Simulation summary

| Formula | Symmetry | Theory | Result |
|---|---|---|---|
| C6H18F4O2P2Si | P21/c | r2SCAN+rVV10 | effective mass of holes at 28° to the bc-plane normal 17 m0; mh* (∥ b) 30 m0 |
| Ra3MgTa2O9 | P-3m1 | r2SCAN | hole eff. mass (ab plane) 2.6 m0; hole mass parallel to the c-axis 2.8 m0 |
| Ca2LaTaO6 | C2/m | r2SCAN | m* of holes at 12° from the normal to (001) 2.1 m0; mh* (∥ b) 2.1 m0; effective mass of holes at 12° to the a-axis 7.3 m0 |
| C13H12Br2N4OPb | P-1 | r2SCAN+rVV10 | hole mass mh at 17 degrees from [101] 2.4 m0; hole mass mh at 2 degrees from [10−1] 5.9 m0 |
| CsBaVO4 | Pnma | r2SCAN | mh* (∥ b) 4.4 m0; hole mass parallel to the c-axis 6.2 m0; a-axis hole effective mass 8.0 m0 |
| Fr2BeH4 | Pnma | r2SCAN | mh* (∥ b) 2.2 m0; hole mass parallel to the c-axis 4.4 m0; a-axis hole effective mass 4.5 m0 |
| BaAsO2Cl | Cmcm | r2SCAN | hole mass parallel to the c-axis 2.4 m0; a-axis hole effective mass 2.9 m0 |
| Y4MgS7 | Cm | r2SCAN | m* of holes at 2° from the normal to (001) 0.35 m0; effective mass of holes at 2° to the a-axis 1.5 m0; mh* (∥ b) 2.3 m0 |
| Ca2NiAsO6 | P21/m | r2SCAN+U | m* of holes at 5° from the normal to (001) 4.8 m0; mh* (∥ b) 5.9 m0; effective mass of holes at 5° to the a-axis 6.4 m0 |
| PbZnP2O7 | P21/c | r2SCAN | mh* (∥ b) 1.5 m0; effective mass of holes at 25° to the a-axis 11 m0; hole mass mh at 25 degrees from [101] 16 m0 |
| SrSnF4 | P4/mmm | r2SCAN | hole eff. mass (ab plane) 3.0 m0; hole mass parallel to the c-axis 2.1 m0 |
| AgPtRhO4 | Imma | r2SCAN | mh* (∥ b) 2.3 m0; hole mass parallel to the c-axis 4.0 m0; a-axis hole effective mass 7.5 m0 |
| K2CuPdF6 | I4/mmm | r2SCAN | hole eff. mass (ab plane) 0.94 m0; hole mass parallel to the c-axis 3.2 m0 |
| TlVCl2F | P4/mmm | r2SCAN+U | hole eff. mass (ab plane) 10 m0; hole mass parallel to the c-axis 8.3 m0 |
| SrMnF5 | C2/c | r2SCAN+U | hole mass parallel to the c-axis 1.5 m0; mh* (∥ b) 7.8 m0 |
| MgZn2WN4 | I-42m | r2SCAN | hole eff. mass (ab plane) 1.2 m0; hole mass parallel to the c-axis 1.3 m0 |